First-principles data

- GaBr₃ (gallium tribromide) in P2₁/c, #14: r2SCAN+rVV10 modulus of rigidity 6.5 GPa, modulus of elasticity in tension 16.0 GPa, Poisson ratio 0.23, calculated density 4.07 g/cm^3, inverse volume compressibility 9.7 GPa, elastic anisotropy index Aᵁ 1.0; vs measured: GaBr3 (orthorhombic): density 3.69 g/cm³ (298 K)
- Sc₃PtSi₃ in Pnma, #62: r2SCAN meta-GGA modulus of rigidity 82.0 GPa, modulus of elasticity in tension 203 GPa, Poisson ratio 0.24, calculated density 5.71 g/cm^3, inverse volume compressibility 128 GPa
- Pr23Ru7Tl4 in P63mc: r2SCAN meta-GGA modulus of rigidity 19 GPa, modulus of elasticity in tension 51 GPa
- La₂ZnGa in P4/mmm, #123: r2SCAN meta-GGA modulus of rigidity 25.5 GPa, modulus of elasticity in tension 65.4 GPa, Poisson ratio 0.28, calculated density 6.41 g/cm^3, inverse volume compressibility 50.5 GPa, elastic anisotropy index Aᵁ 0.53
- CsLiGd2O4 in Cmcm: r2SCAN meta-GGA modulus of rigidity 48.1 GPa, modulus of elasticity in tension 123 GPa, Poisson ratio 0.28, calculated density 6.82 g/cm^3, inverse volume compressibility 92.7 GPa, elastic anisotropy index Aᵁ 0.48
- Y₂IrPtIn₄ in Amm2, #38: r2SCAN meta-GGA modulus of rigidity 38.4 GPa, modulus of elasticity in tension 102 GPa, Poisson ratio 0.33, calculated density 9.69 g/cm^3, inverse volume compressibility 101 GPa, elastic anisotropy index Aᵁ 1.5
- HgW₂Se₄ in P-3m1, #164: r2SCAN+rVV10 modulus of rigidity 26 GPa, modulus of elasticity in tension 66 GPa
- Mg₄ZnTe₅ in R3m, #160: r2SCAN+rVV10 modulus of rigidity 15 GPa, modulus of elasticity in tension 39 GPa
- NbFeCo₂ in P4/mmm, #123: r2SCAN meta-GGA modulus of rigidity 94.4 GPa, modulus of elasticity in tension 242 GPa, Poisson ratio 0.28, calculated density 8.42 g/cm^3, inverse volume compressibility 187 GPa, elastic anisotropy index Aᵁ 0.20
- CuNbO₃ in C2/m, #12: r2SCAN meta-GGA modulus of rigidity 25 GPa, modulus of elasticity in tension 65 GPa
- Mo₅Pt₄ in I4/mmm, #139: r2SCAN meta-GGA modulus of rigidity 111 GPa, modulus of elasticity in tension 294 GPa, Poisson ratio 0.32, calculated density 15.2 g/cm^3, inverse volume compressibility 277 GPa, elastic anisotropy index Aᵁ 1.3
- V₆CoPt in Pm-3, #200: r2SCAN meta-GGA modulus of rigidity 114 GPa, modulus of elasticity in tension 293 GPa, Poisson ratio 0.28, calculated density 8.89 g/cm^3, inverse volume compressibility 223 GPa, elastic anisotropy index Aᵁ 0.27